Simulation summary

Within MS-B86bl, MnZn2InN (P4/mmm) (remark: another spin order may be lower) is found to have a net moment of 3.40 μB/formula unit.

Within DFT-r2SCAN, Hf<sub>24</sub>Si<sub>7</sub>PoO<sub>64</sub> (C2) is found to have a magnetic moment per formula unit of 0.00 μB.

Within r²SCAN+rVV10, Cs<sub>2</sub>ReBr<sub>6</sub> (Fm-3m) is found to have a magnetic moment of 0.00 μB per formula unit.

Within DFT-r2SCAN, MgOs<sub>2</sub>O<sub>6</sub> (C2/m) is found to have a total spin moment per formula unit of 0.00 μB.